First-principles data

formula & symmetry & system & functional & result \\
\hline
C18H26N2Se2Sn & C2, #5 & - & r2SCAN+rVV10 & formation energy per atom -0.06 eV per atom \\
InAl2BSb4 & Amm2, #38 & - & BEEF-vdW & near-Fermi-level density of states (DOS, window half-width ≈ 0.2 eV) 0.069 states/eV per atom \\
scheelite zirconium germanate & - & - & r²SCAN & ratio of bulk modulus to shear modulus 2.33; longitudinal sound velocity 7.71 km/s; transverse wave speed cT 4.03 km/s; average elastic wave velocity vm 4.51 km/s; characteristic Debye temperature Θ 613 K; minimal lattice thermal conductivity (k_min) 1.8 W/mK \\
zinc tetracyanonickelate & P4_2/mcm, #132 & electrons as charge carriers & HSE06 + SOC & 600 K Seebeck coefficient when doped to 1e+18 carriers per cubic centimeter -750 μV K⁻¹; 600 K Seebeck coefficient when doped to 1e+19 carriers per cubic centimeter -552 μV K⁻¹; 600 K Seebeck coefficient when doped to 1e+20 carriers per cubic centimeter -354 μV K⁻¹; 600 K Seebeck coefficient when doped to 1e+21 carriers per cubic centimeter -160 μV K⁻¹ \\